According to SG4, CuRuNb (No. 107) has a calculated band gap of 0.00 eV.

According to HSE, In3AsP2 (No. 9) has a calculated band gap of 1.07 eV.

According to HSE, C4H5BrN2S (No. 29) has a calculated band gap of 3.14 eV.

At the r²SCAN50 level, Cs2Rb2TeSe (P21/m) shows a calculated band gap of 4.76 eV.

According to HSE, RbMnHfF7 (Cmcm) has a calculated band gap of 6.37 eV.

At the HSE level, SnB2TiO6 (No. 148) shows a calculated band gap of 3.35 eV.

At the HSE level, PbSn3Cs4Sb4 (No. 156) shows a calculated band gap of 0.49 eV.

At the DFT-LDA level, Mn2CuSe4 (No. 227) (parallel (FM) spin order) shows a calculated band gap of 0.00 eV.

At the r²SCAN level, RbTlCa2F6 (Fm-3m) shows a calculated band gap of 5.88 eV.

At the r²SCAN+U level, PdCoSr2O6 (No. 2) shows a calculated band gap of 0.22 eV.

At the HSE06+D3 level, Bi7PbO8Cl8 (No. 99) shows a calculated band gap of 1.29 eV.

According to HSE, Ni5S8 (No. 216) has a calculated band gap of 0.00 eV.

At the HSE level, CrBa2O4 (No. 14) shows a calculated band gap of 3.31 eV.

At the GGA-PBEsol level, CoLi3O4 (No. 65) (remark: not the ground state) shows a calculated band gap of 0.00 eV.

According to MS-B86bl, Co3PdGeSi3 (No. 146) (at 10 GPa) has a calculated band gap of 0.00 eV.

At the r²SCAN level, Ta6NbRh (Amm2) shows a calculated band gap of 0.00 eV.